Calculated properties

K2ZrF6 in C2/c, at 300 K / r2SCAN / lattice thermal conductivity within one 100 nm grain (a) 1.3 W/(m K) / lattice thermal conductivity within one 100 nm grain (b) 0.82 W/(m K) / lattice thermal conductivity within one 100 nm grain (c) 1.4 W/(m K)
CaBi2O6 in P-31m, temp. 600 K / r2SCAN / lattice thermal conductivity within one 100 nm grain (a) 3.1 W/(m K) / lattice thermal conductivity within one 100 nm grain (b) 3.1 W/(m K) / lattice thermal conductivity within one 100 nm grain (c) 1.6 W/(m K)